## Mg6Ir2Pd [P-3m1]
r²SCAN results
plasma frequency ωp: 4.74 eV
Fermi-surface rms average of vF: 8.04 ×10⁵ m/s
product of electrical resistivity ρ and carrier mean free path λ: 18.5 ×10⁻¹⁶ Ω m²
ωp,min: 4.01 eV
largest principal plasma frequency: 5.06 eV
best-axis ρλ: 16.5 ×10⁻¹⁶ Ω m²

## Cd2SrSb2 [P-3m1]
HSE06 + spin-orbit coupling results
Seebeck coefficient along a at zero doping and T = 300 K: -314 μV K⁻¹
Seebeck coefficient along a at zero doping and T = 600 K: -256 μV K⁻¹
Seebeck coefficient along a at zero doping and T = 900 K: -200 μV K⁻¹
Seebeck coefficient Sc of the undoped material at room temperature: 584 μV K⁻¹
Seebeck coefficient Sc of the undoped material at 600 K: 493 μV K⁻¹
Seebeck coefficient Sc of the undoped material at 900 K: 399 μV K⁻¹

## GaBa [R-3m]
r2SCAN+rVV10 results
strain ε of the layer when freed from the bulk: 0.3 %
bulk interlayer spacing: 9.11 Å
shortest interlayer contact: 5.05 Å

## GaPd2Ba [Pmmn]
r²SCAN results
second-order elastic constant C11: 118 GPa
second-order elastic constant C12: 37.2 GPa
second-order elastic constant C13: 35.3 GPa
second-order elastic constant C22: 84.1 GPa
second-order elastic constant C23: 44.2 GPa
second-order elastic constant C33: 74.3 GPa

## PtFe4Ti5 [P4/mmm]
r²SCAN results
imaginary part of the interband dielectric function at 3 eV: 19
imaginary part of the interband dielectric function at 5 eV: 9.7

## ZrSiC2 [P3m1], +1.5% (0001) biaxial strain
r²SCAN results
lattice parameter a: 3.406 Å
c: 27.14 Å
crystallographic density Dx: 4.366 g/cm3
mean nearest-neighbour distance: 1.971 Å
minimum distance from Si to its nearest neighbors: 1.838 Å
distance from Si to its farthest first-shell neighbor: 2.044 Å

## Sr3SbN [P6_3/mmc]
r2SCAN+rVV10 results
compression modulus: 36 GPa

## Ga8Zn2Pt [C2/m]
r²SCAN results
minimum Pt–Ga interatomic distance: 2.55 Å
minimum Zn–Ga interatomic distance: 2.55 Å
nearest-neighbour Ga–Ga distance: 2.62 Å

## yttrium antimonide (100) [Fm-3m] on a barium orthoplumbate (001) [I4/mmm] substrate
r2SCAN+rVV10 with HSE06 band edges results
remark: this method failed a lab check: a barrier's change between two metals on one substrate
Schottky barrier to the conduction band: -0.03 eV
Schottky barrier to the valence band: 2.44 eV

## yttrium oxide (110) [Ia-3] covered by boron phosphide (110) [F-43m]
r2SCAN+rVV10 results
W_sep: 0.97 J m⁻²
shortest distance across the interface: 1.45 Å
interface dipole potential: 2.42 eV

## TlBiSeTe [P-6m2]
PET-OMat-S (machine-learned potential) results
minimum optical phonon frequency ω_min at the Γ point (imaginary modes negative): 22.39 1/cm

## C18H14CuN8O8S2 [P-1]
r2SCAN+rVV10 results
avg. Bader vol. (Cu): 9.9 Å^3
avg. Bader vol. (C): 8.1 Å^3
avg. Bader vol. (O): 16.3 Å^3
avg. Bader vol. (N): 14.7 Å^3
avg. Bader vol. (H): 3.9 Å^3
avg. Bader vol. (S): 25.4 Å^3

## Fe56Co25Zr5B14 amorphous alloy
r²SCAN results
remark: a learned potential made the glass
dens.: 7.664 g/cm3
ΔE_form: 0.001 eV atom⁻¹

## TaPtBaO6 [P312]
r²SCAN results
plasma frequency ωp: 0.38 eV
Fermi-surface rms average of vF: 1.12 ×10⁵ m/s
product of electrical resistivity ρ and carrier mean free path λ: 443 ×10⁻¹⁶ Ω m²
ωp,min: 0.21 eV
largest principal plasma frequency: 0.45 eV
best-axis ρλ: 359 ×10⁻¹⁶ Ω m²

## wurtzite ZnO, vacancy-mediated S diffusion on the O sublattice, neutral charge state
r²SCAN results
remark: In r2SCAN, at the highest saddle, a mostly filled level lies 0.18 eV above the host's conduction edge, so with that method's gap the defect may not hold this charge there
barrier to migration along the (0 0 1) plane: 2.69 eV
highest transition-state energy among solute hops: 2.22 eV
upper bound to the energy barrier for migration in three dimensions: 2.84 eV

## InAc2TlO6 [P2_1/c]
r²SCAN results
avg. Bader vol. (Tl): 15.1 Å^3
avg. Bader vol. (In): 11.4 Å^3
avg. Bader vol. (Ac): 21.4 Å^3
avg. Bader vol. (O): 14.0 Å^3

## H2SeBr6 [C2/c]
r2SCAN+rVV10 results
me*: 4.60 m₀

## InY5Te4 (001) surface [I4/m], thickness t = 9.1 Å
GGA-PBEsol results
work function Φ: 3.30 eV

## AlCoMn2 [F-43m], -3% (110) biaxial strain
optB86b-vdW+SOC results
remark: doubtful
maximum local spin moment: 2.717 μ_B
largest orbital moment magnitude on any atom: 0.043 μ_B

## Bi2Sr2O5 [P2_1/c]
r2SCAN shifted to the HSE06 gap results
static index of refraction (electronic only): 2.17
optical dielectric constant: 4.71
refractive index at a wavelength of 589 nm: 2.26
long-wavelength refractive-index anisotropy: 0.141
birefringence at 589 nm: 0.185
Abbe's number: 16

## NpLi2Na2O4 [C2/m]
r²SCAN results
E_coh: 4.74 eV atom⁻¹
crystallographic density Dx: 5.01 g/cm3
formation energy with SOC: -2.405 eV atom⁻¹

## A15 V3Sb (211) surface, V-terminated, with VSb beneath
r²SCAN results
azimuthally averaged tensile surface stress: 2.0 N/m

## AuLiF4 [C2/c], O_{F} defect, 8f site at (0.11, 0.1, 0.68), most favorable growth conditions for the defect
r2SCAN with HSE06 band edges results
energy of formation for net charge 0 with the electron chemical potential at the VBM: 2.12 eV
energy of formation for net charge -1 with the electron chemical potential at the VBM: 5.69 eV

## CsKCeS3 [C2/c]
r2SCAN+rVV10 shifted to the HSE06 gap results
computed absorption onset relative to the band gap: 0.10 eV
direct absorption edge (α = 10 μm⁻¹): 2.53 eV
optical absorption coefficient for vertical transitions at a wavelength of 589 nm: 0.00 per μm
theoretical maximum power conversion efficiency of a 0.5 μm thick solar cell from direct absorption: 15.4 %